Calculated properties

compound; symmetry; measured; method; remark; result
Nb5Ga2Al; I4/mcm, tetragonal; -; r²SCAN; -; "hull distance 46 meV per atom; cohesive energy 5.54 eV/atom; DOS at the Fermi level 0.57 per eV per atom; band-structure Sommerfeld coefficient γ_band 10.64 mJ/(mol K²); crystal density 7.67 g/cm3"
BaSr6Ca2; C2/m, monoclinic; -; r²SCAN; -; "hull distance 27 meV per atom; cohesive energy 1.87 eV/atom; DOS at the Fermi level 0.85 per eV per atom; band-structure Sommerfeld coefficient γ_band 18.00 mJ/(mol K²); crystal density 2.51 g/cm3"
Ir2PdAl3; P4/mmm, tetragonal; -; r²SCAN; -; "hull distance 14 meV per atom; cohesive energy 5.84 eV/atom; DOS at the Fermi level 0.17 per eV per atom; band-structure Sommerfeld coefficient γ_band 2.40 mJ/(mol K²); crystal density 11.53 g/cm3; ΔEf with SOC -0.964 eV/atom"
YRhB4; I4/mmm; -; r²SCAN; -; "hull distance 0.0 meV per atom; cohesive energy 6.40 eV/atom; DOS at the Fermi level 0.17 per eV per atom; band-structure Sommerfeld coefficient γ_band 2.40 mJ/(mol K²); crystal density 6.00 g/cm3"
Pd2InGa5; Immm, orthorhombic; -; r²SCAN; -; "hull distance 60 meV per atom; cohesive energy 3.39 eV/atom; DOS at the Fermi level 0.33 per eV per atom; band-structure Sommerfeld coefficient γ_band 6.24 mJ/(mol K²); crystal density 8.05 g/cm3"
TaNbWMn; F-43m, cubic; -; r²SCAN; -; "hull distance 113 meV per atom; cohesive energy 6.38 eV/atom; DOS at the Fermi level 0.42 per eV per atom; band-structure Sommerfeld coefficient γ_band 3.92 mJ/(mol K²); crystal density 13.53 g/cm3; ΔEf with SOC 0.024 eV/atom"
Sc2Zr3Zn2; R3m, rhombohedral; -; r²SCAN; -; "hull distance 62 meV per atom; cohesive energy 4.18 eV/atom; DOS at the Fermi level 0.30 per eV per atom; band-structure Sommerfeld coefficient γ_band 4.97 mJ/(mol K²); crystal density 5.66 g/cm3"
Y2CoZn; Amm2, orthorhombic; -; r²SCAN; -; "hull distance 75 meV per atom; cohesive energy 3.79 eV/atom; DOS at the Fermi level 0.65 per eV per atom; band-structure Sommerfeld coefficient γ_band 6.16 mJ/(mol K²); crystal density 5.71 g/cm3"
MgNi4Si2; I4/mcm, tetragonal; -; r²SCAN; -; "hull distance 85 meV per atom; cohesive energy 4.68 eV/atom; DOS at the Fermi level 0.45 per eV per atom; band-structure Sommerfeld coefficient γ_band 7.42 mJ/(mol K²); crystal density 6.01 g/cm3"
PtAg2Au; C2/m, monoclinic; -; r²SCAN; -; "hull distance 29 meV per atom; cohesive energy 3.76 eV/atom; DOS at the Fermi level 0.34 per eV per atom; band-structure Sommerfeld coefficient γ_band 3.24 mJ/(mol K²); crystal density 15.14 g/cm3; ΔEf with SOC -0.043 eV/atom"
Sr2IrN; P4/mmm, tetragonal; -; r2SCAN+rVV10; -; "hull distance 7 meV per atom; cohesive energy 4.68 eV/atom; DOS at the Fermi level 0.53 per eV per atom; band-structure Sommerfeld coefficient γ_band 5.00 mJ/(mol K²); crystal density 5.88 g/cm3; ΔEf with SOC -0.604 eV/atom"
Fr2CrAs2; Ibam, orthorhombic; -; r2SCAN+rVV10; -; "hull distance 23 meV per atom; DOS at the Fermi level 0.67 per eV per atom; band-structure Sommerfeld coefficient γ_band 7.90 mJ/(mol K²); crystal density 5.86 g/cm3; ΔEf with SOC -0.446 eV/atom"
Zr2ZnN; R-3m, rhombohedral; -; r²SCAN; -; "hull distance 97 meV per atom; cohesive energy 5.49 eV/atom; DOS at the Fermi level 0.44 per eV per atom; band-structure Sommerfeld coefficient γ_band 4.20 mJ/(mol K²); crystal density 6.76 g/cm3"
GdRhAsO; P4/nmm; -; r²SCAN; -; "hull distance 0.0 meV per atom; cohesive energy 5.89 eV/atom; DOS at the Fermi level 0.45 per eV per atom; band-structure Sommerfeld coefficient γ_band 4.28 mJ/(mol K²); crystal density 8.75 g/cm3"
CrRh4Zn3; P4/mmm, tetragonal; -; r²SCAN; -; "hull distance 0.0 meV per atom; cohesive energy 4.11 eV/atom; DOS at the Fermi level 0.38 per eV per atom; band-structure Sommerfeld coefficient γ_band 7.12 mJ/(mol K²); crystal density 10.28 g/cm3"
Fe7Al; I4/mmm, tetragonal; -; r²SCAN; -; "hull distance 5 meV per atom; cohesive energy 4.63 eV/atom; DOS at the Fermi level 0.45 per eV per atom; band-structure Sommerfeld coefficient γ_band 8.40 mJ/(mol K²); crystal density 7.31 g/cm3"
Y2Zn4GaAl3; P-4m2, tetragonal; -; r²SCAN; -; "hull distance 47 meV per atom; cohesive energy 3.21 eV/atom; DOS at the Fermi level 0.23 per eV per atom; band-structure Sommerfeld coefficient γ_band 5.4 mJ/(mol K²); crystal density 5.39 g/cm3"
Nb2Pt9Ga; P4/mmm, tetragonal; -; r²SCAN; -; "hull distance 51 meV per atom; cohesive energy 6.17 eV/atom; DOS at the Fermi level 0.64 per eV per atom; band-structure Sommerfeld coefficient γ_band 18.0 mJ/(mol K²); crystal density 17.99 g/cm3; ΔEf with SOC -0.574 eV/atom"
Co2PdZn8; Immm, orthorhombic; -; r²SCAN; -; "hull distance 92 meV per atom; cohesive energy 2.39 eV/atom; DOS at the Fermi level 0.35 per eV per atom; band-structure Sommerfeld coefficient γ_band 9.1 mJ/(mol K²); crystal density 8.31 g/cm3"
CaPdGa3; I4mm, tetragonal; -; r²SCAN; -; "hull distance 37 meV per atom; cohesive energy 3.56 eV/atom; DOS at the Fermi level 0.37 per eV per atom; band-structure Sommerfeld coefficient γ_band 4.40 mJ/(mol K²); crystal density 6.14 g/cm3"
PrRu4Sb12; Im-3; Sommerfeld coefficient 59 mJ/(mol K²) (filled skutterudite, specific heat); r²SCAN; 4f levels left out; "hull distance 0.0 meV per atom; DOS at the Fermi level 0.49 per eV per atom; band-structure Sommerfeld coefficient γ_band 19.7 mJ/(mol K²); crystal density 8.19 g/cm3; ΔEf with SOC -0.378 eV/atom"
Ag3PdF8; C222, orthorhombic; -; r²SCAN; -; "hull distance 83 meV per atom; cohesive energy 2.97 eV/atom; DOS at the Fermi level 0.47 per eV per atom; band-structure Sommerfeld coefficient γ_band 13.3 mJ/(mol K²); crystal density 4.68 g/cm3"
Ba2Mg2Zn15; R-3m, rhombohedral; -; r²SCAN; -; "hull distance 68 meV per atom; cohesive energy 1.72 eV/atom; DOS at the Fermi level 0.39 per eV per atom; band-structure Sommerfeld coefficient γ_band 17.5 mJ/(mol K²); crystal density 6.28 g/cm3"
Y3Mg3PtGa2; P-62m, hexagonal; -; r²SCAN; -; "hull distance 0.0 meV per atom; cohesive energy 3.93 eV/atom; DOS at the Fermi level 0.56 per eV per atom; band-structure Sommerfeld coefficient γ_band 11.88 mJ/(mol K²); crystal density 5.62 g/cm3; ΔEf with SOC -0.724 eV/atom"
GdIr2B2; Fddd; -; r²SCAN; -; "hull distance 0.0 meV per atom; cohesive energy 6.95 eV/atom; DOS at the Fermi level 0.44 per eV per atom; band-structure Sommerfeld coefficient γ_band 5.25 mJ/(mol K²); crystal density 12.74 g/cm3; ΔEf with SOC -0.813 eV/atom"
V3Rh4Pt; Pmma, orthorhombic; -; r²SCAN; -; "hull distance 64 meV per atom; cohesive energy 5.61 eV/atom; DOS at the Fermi level 0.60 per eV per atom; band-structure Sommerfeld coefficient γ_band 11.28 mJ/(mol K²); crystal density 11.53 g/cm3; ΔEf with SOC -0.428 eV/atom"
Er2Fe3Si5; P4/mnc, tetragonal; -; r²SCAN; -; "hull distance 0.0 meV per atom; DOS at the Fermi level 0.31 per eV per atom; band-structure Sommerfeld coefficient γ_band 7.4 mJ/(mol K²); crystal density 7.45 g/cm3; net magnetic moment excluding 4f moments 0.00 μB per formula unit"
Cu5Ge2S7; Cc, monoclinic; -; r²SCAN; -; "hull distance 9 meV per atom; cohesive energy 3.84 eV/atom; DOS at the Fermi level 0.42 per eV per atom; band-structure Sommerfeld coefficient γ_band 13.7 mJ/(mol K²); crystal density 4.50 g/cm3"
HfZr2Ni2Pd2Sb4; Pm, monoclinic; -; r²SCAN; -; "hull distance 121 meV per atom; cohesive energy 4.77 eV/atom; DOS at the Fermi level 0.27 per eV per atom; band-structure Sommerfeld coefficient γ_band 7.0 mJ/(mol K²); crystal density 8.92 g/cm3; ΔEf with SOC -0.637 eV/atom"
CuIrS4; P21/c, monoclinic; -; r²SCAN; -; "hull distance 55 meV per atom; cohesive energy 4.14 eV/atom; DOS at the Fermi level 0.20 per eV per atom; band-structure Sommerfeld coefficient γ_band 2.82 mJ/(mol K²); crystal density 6.75 g/cm3; ΔEf with SOC -0.334 eV/atom"
Pd5Pt2Au; C2/m, monoclinic; -; r²SCAN; -; "hull distance 81 meV per atom; cohesive energy 4.38 eV/atom; DOS at the Fermi level 1.42 per eV per atom; band-structure Sommerfeld coefficient γ_band 26.88 mJ/(mol K²); crystal density 15.02 g/cm3; ΔEf with SOC 0.023 eV/atom"
Zr4SnC2Sb; P-6m2, hexagonal; -; r²SCAN; -; "hull distance 30 meV per atom; cohesive energy 6.36 eV/atom; DOS at the Fermi level 0.48 per eV per atom; band-structure Sommerfeld coefficient γ_band 9.12 mJ/(mol K²); crystal density 7.24 g/cm3; ΔEf with SOC -0.888 eV/atom"